First-principles data

When electrons in the conduction band of tetragonal ZnBeS2 [P-4m2] is calculated with r²SCAN + spin-orbit coupling, the thermopower at 900 K for a doping level of 1e+18 cm⁻³ is -642 μV/K, the thermopower at 900 K for a doping level of 1e+19 cm⁻³ is -445 μV/K, the thermopower at 900 K for a doping level of 1e+20 cm⁻³ is -255 μV/K and the thermopower at 900 K for a doping level of 1e+21 cm⁻³ is -106 μV/K.
We ran HSE06 + spin-orbit coupling on holes in CuGa3P2Se2 [P-4m2] and found that its thermopower at 900 K for a doping level of 1e+18 cm⁻³ is 704 μV/K, its thermopower at 900 K for a doping level of 1e+19 cm⁻³ is 507 μV/K, its thermopower at 900 K for a doping level of 1e+20 cm⁻³ is 313 μV/K and its thermopower at 900 K for a doping level of 1e+21 cm⁻³ is 142 μV/K.
We ran r²SCAN + spin-orbit coupling on electrons in the conduction band of rhombohedral silver bismuth selenide (remark: The undoped crystal's own electrons and holes change the coefficient by 10 μV/K or more up to 10¹⁸ per cm³ at 300 K, up to 10¹⁹ at 600 K and up to 10²⁰ at 900 K, and the second set's often at heavier doping and lower temperature too. Those values, of which some even have their sign reversed, hang on the gap, and on giving electrons and holes the same relaxation time. r2SCAN usually makes a gap too narrow. HSE06 gives these bands a gap of 0.38 eV) and found that its thermopower at 900 K for a doping level of 1e+18 cm⁻³ is 115 μV/K, its thermopower at 900 K for a doping level of 1e+19 cm⁻³ is 73 μV/K, its thermopower at 900 K for a doping level of 1e+20 cm⁻³ is -150 μV/K and its thermopower at 900 K for a doping level of 1e+21 cm⁻³ is -115 μV/K.
When electrons in the conduction band of tetragonal BaCdPF [P4/nmm] is calculated with r²SCAN + spin-orbit coupling, the thermopower at 900 K for a doping level of 1e+18 cm⁻³ is -520 μV/K, the thermopower at 900 K for a doping level of 1e+19 cm⁻³ is -324 μV/K and the thermopower at 900 K for a doping level of 1e+20 cm⁻³ is -144 μV/K.
We ran r²SCAN + spin-orbit coupling on electrons in NH4LiPO3F [P21/c] and found that its thermopower at 900 K for a doping level of 1e+18 cm⁻³ is -555 μV/K, its thermopower at 900 K for a doping level of 1e+19 cm⁻³ is -358 μV/K and its thermopower at 900 K for a doping level of 1e+20 cm⁻³ is -172 μV/K.
When electrons in the conduction band of orthorhombic yttrium dititanate [Cmc2_1] is calculated with HSE06 + spin-orbit coupling, the thermopower at 900 K for a doping level of 1e+18 cm⁻³ is -784 μV/K, the thermopower at 900 K for a doping level of 1e+19 cm⁻³ is -586 μV/K, the thermopower at 900 K for a doping level of 1e+20 cm⁻³ is -387 μV/K and the thermopower at 900 K for a doping level of 1e+21 cm⁻³ is -184 μV/K.
We ran r²SCAN + spin-orbit coupling on holes in BaSi6N8 [Imm2] and found that its thermopower at 900 K for a doping level of 1e+18 cm⁻³ is 788 μV/K, its thermopower at 900 K for a doping level of 1e+19 cm⁻³ is 590 μV/K, its thermopower at 900 K for a doping level of 1e+20 cm⁻³ is 392 μV/K and its thermopower at 900 K for a doping level of 1e+21 cm⁻³ is 194 μV/K.
When electrons in the conduction band of monoclinic RbScCr2O8 [C2/m] is calculated with HSE06 + spin-orbit coupling, the thermopower at 900 K for a doping level of 1e+18 cm⁻³ is -743 μV/K, the thermopower at 900 K for a doping level of 1e+19 cm⁻³ is -545 μV/K, the thermopower at 900 K for a doping level of 1e+20 cm⁻³ is -349 μV/K and the thermopower at 900 K for a doping level of 1e+21 cm⁻³ is -170 μV/K.
When electrons in the conduction band of orthorhombic Sr3Al2N4 [Pnna] is calculated with r²SCAN + spin-orbit coupling, the thermopower at 900 K for a doping level of 1e+18 cm⁻³ is -515 μV/K, the thermopower at 900 K for a doping level of 1e+19 cm⁻³ is -319 μV/K and the thermopower at 900 K for a doping level of 1e+20 cm⁻³ is -143 μV/K.
When holes in olivine-type Ca2SnS4 is calculated with HSE06 + spin-orbit coupling, the thermopower at 900 K for a doping level of 1e+18 cm⁻³ is 721 μV/K, the thermopower at 900 K for a doping level of 1e+19 cm⁻³ is 523 μV/K, the thermopower at 900 K for a doping level of 1e+20 cm⁻³ is 328 μV/K and the thermopower at 900 K for a doping level of 1e+21 cm⁻³ is 148 μV/K.
When holes in SrSi2 [P4332] is calculated with r²SCAN + spin-orbit coupling (remark: The undoped crystal's own electrons and holes change the coefficient by 10 μV/K or more up to 10²⁰ per cm³ at 300 K, up to 10²⁰ at 600 K and up to 10²⁰ at 900 K, and the second set's often at heavier doping and lower temperature too. Those values hang on the overlap, and on giving electrons and holes the same relaxation time. r2SCAN can close a real gap. HSE06 gives these bands a gap of 0.05 eV), the thermopower at 900 K for a doping level of 1e+18 cm⁻³ is 62 μV/K, the thermopower at 900 K for a doping level of 1e+19 cm⁻³ is 63 μV/K, the thermopower at 900 K for a doping level of 1e+20 cm⁻³ is 72 μV/K and the thermopower at 900 K for a doping level of 1e+21 cm⁻³ is 66 μV/K.
When holes in cubic dicalcium stannide [Fm-3m] is calculated with HSE06 + spin-orbit coupling, the thermopower at 900 K for a doping level of 1e+18 cm⁻³ is -299 μV/K, the thermopower at 900 K for a doping level of 1e+19 cm⁻³ is 531 μV/K, the thermopower at 900 K for a doping level of 1e+20 cm⁻³ is 471 μV/K and the thermopower at 900 K for a doping level of 1e+21 cm⁻³ is 280 μV/K.
We ran HSE06 + spin-orbit coupling on electrons in the conduction band of monoclinic Ba2GaSnP [P2_1/m] and found that its thermopower at 900 K for a doping level of 1e+18 cm⁻³ is 52 μV/K, its thermopower at 900 K for a doping level of 1e+20 cm⁻³ is -216 μV/K and its thermopower at 900 K for a doping level of 1e+21 cm⁻³ is -93 μV/K.
When holes in tetragonal NbO(AsO4) [P4/n] is calculated with HSE06 + spin-orbit coupling, the thermopower at 900 K for a doping level of 1e+18 cm⁻³ is 860 μV/K, the thermopower at 900 K for a doping level of 1e+19 cm⁻³ is 661 μV/K, the thermopower at 900 K for a doping level of 1e+20 cm⁻³ is 463 μV/K and the thermopower at 900 K for a doping level of 1e+21 cm⁻³ is 265 μV/K.
We ran r²SCAN + spin-orbit coupling on holes in NaHgCl3 [Pnma] and found that its thermopower at 900 K for a doping level of 1e+18 cm⁻³ is 782 μV/K, its thermopower at 900 K for a doping level of 1e+19 cm⁻³ is 583 μV/K, its thermopower at 900 K for a doping level of 1e+20 cm⁻³ is 386 μV/K and its thermopower at 900 K for a doping level of 1e+21 cm⁻³ is 196 μV/K.
When holes in monoclinic AgGeF5 [C2/c] is calculated with r²SCAN + spin-orbit coupling (remark: The holes are so heavy that they may hop rather than move in bands, which the calculation assumes), the thermopower at 900 K for a doping level of 1e+18 cm⁻³ is 900 μV/K, the thermopower at 900 K for a doping level of 1e+19 cm⁻³ is 701 μV/K, the thermopower at 900 K for a doping level of 1e+20 cm⁻³ is 502 μV/K and the thermopower at 900 K for a doping level of 1e+21 cm⁻³ is 303 μV/K.
When electrons in the conduction band of trigonal Sr2Zn2O2TeSe [P3m1] is calculated with r²SCAN + spin-orbit coupling, the thermopower at 900 K for a doping level of 1e+18 cm⁻³ is -474 μV/K, the thermopower at 900 K for a doping level of 1e+19 cm⁻³ is -280 μV/K and the thermopower at 900 K for a doping level of 1e+20 cm⁻³ is -109 μV/K.
We ran r²SCAN + spin-orbit coupling on electrons in the conduction band of orthorhombic Cs3AuGe4 [Pmmn] (remark: The undoped crystal's own electrons and holes change the coefficient by 10 μV/K or more up to 10¹⁸ per cm³ at 900 K, and the second set's often at heavier doping and lower temperature too. Those values hang on the gap, and on giving electrons and holes the same relaxation time. r2SCAN usually makes a gap too narrow. HSE06 gives these bands a gap of 1.24 eV) and found that its thermopower at 900 K for a doping level of 1e+18 cm⁻³ is -355 μV/K, its thermopower at 900 K for a doping level of 1e+19 cm⁻³ is -447 μV/K, its thermopower at 900 K for a doping level of 1e+20 cm⁻³ is -258 μV/K and its thermopower at 900 K for a doping level of 1e+21 cm⁻³ is -97 μV/K.
We ran r²SCAN + spin-orbit coupling on holes in triclinic C12H12CdCl2N2O2 [P-1] and found that its thermopower at 900 K for a doping level of 1e+18 cm⁻³ is 770 μV/K, its thermopower at 900 K for a doping level of 1e+19 cm⁻³ is 572 μV/K, its thermopower at 900 K for a doping level of 1e+20 cm⁻³ is 373 μV/K and its thermopower at 900 K for a doping level of 1e+21 cm⁻³ is 173 μV/K.
We ran HSE06 + spin-orbit coupling on electrons in the conduction band of monoclinic SrVO2(PO4) [P2_1/c] (remark: The electrons are so heavy that they may hop rather than move in bands, which the calculation assumes) and found that its thermopower at 900 K for a doping level of 1e+18 cm⁻³ is -805 μV/K, its thermopower at 900 K for a doping level of 1e+19 cm⁻³ is -606 μV/K, its thermopower at 900 K for a doping level of 1e+20 cm⁻³ is -408 μV/K and its thermopower at 900 K for a doping level of 1e+21 cm⁻³ is -208 μV/K.
When holes in rhombohedral Ba3Bi2Te2S4 [R-3m] is calculated with HSE06 + spin-orbit coupling, the thermopower at 900 K for a doping level of 1e+18 cm⁻³ is -118 μV/K, the thermopower at 900 K for a doping level of 1e+19 cm⁻³ is 136 μV/K and the thermopower at 900 K for a doping level of 1e+20 cm⁻³ is 117 μV/K.
We ran r²SCAN + spin-orbit coupling on holes in baddeleyite-type titanium dioxide and found that its thermopower at 900 K for a doping level of 1e+18 cm⁻³ is 806 μV/K, its thermopower at 900 K for a doping level of 1e+19 cm⁻³ is 608 μV/K, its thermopower at 900 K for a doping level of 1e+20 cm⁻³ is 410 μV/K and its thermopower at 900 K for a doping level of 1e+21 cm⁻³ is 216 μV/K.
When holes in cubic In7GaP8 [F-43m] is calculated with r²SCAN + spin-orbit coupling (remark: The undoped crystal's own electrons and holes change the coefficient by 10 μV/K or more up to 10¹⁸ per cm³ at 900 K, and the second set's often at heavier doping and lower temperature too. Those values hang on the gap, and on giving electrons and holes the same relaxation time. r2SCAN usually makes a gap too narrow. HSE06 gives these bands a gap of 1.42 eV), the thermopower at 900 K for a doping level of 1e+18 cm⁻³ is 676 μV/K, the thermopower at 900 K for a doping level of 1e+19 cm⁻³ is 489 μV/K, the thermopower at 900 K for a doping level of 1e+20 cm⁻³ is 295 μV/K and the thermopower at 900 K for a doping level of 1e+21 cm⁻³ is 117 μV/K.
When electrons in the conduction band of rock-salt strontium sulfide is calculated with HSE06 + spin-orbit coupling, the thermopower at 900 K for a doping level of 1e+18 cm⁻³ is -636 μV/K, the thermopower at 900 K for a doping level of 1e+19 cm⁻³ is -438 μV/K, the thermopower at 900 K for a doping level of 1e+20 cm⁻³ is -245 μV/K and the thermopower at 900 K for a doping level of 1e+21 cm⁻³ is -88 μV/K.